Zr6O11 [Pmm2] by CAM-B3LYP (remark: doubtful) => calculated largest gap near E_F 3.871 eV
V2P [Pnma] by DFT (r2SCAN) => ε_2^inter(3 eV) 16, ε_2^inter(5 eV) 7.7
Zr3S2Se2Te2 [P3m1] by DFT (LDA) => near-Fermi-level density of states (DOS, window half-width ≈ 0.2 eV) 0.480 states/eV per atom
Ca2BiMnO6 [Cmc21] by r²SCAN+U => saturation magnetic polarisation J_s 0.16 T